Computed values

Ge3TeSe8 (space group R-3m) was studied in rVV10 (remark: without LO-TO splitting), where its highest Γ-point phonon frequency equals 245 cm⁻¹. Within DFT-r2SCAN, Ca2Rh3IrGe4 (space group P-4m2) is found to have a mean ε2 over 800–2500 nm (interband only, no Drude term) of 21.